DFT results

crystal  space group  functional  energy of the self-trapped electron level below the conduction band edge [eV]  energy gain on self-trapping of an excess electron [eV]  EST (electron localised on a metal or metalloid) [eV]
MgTa2O6  P42/mnm  DFT-r2SCAN  1.51  0.32  0.32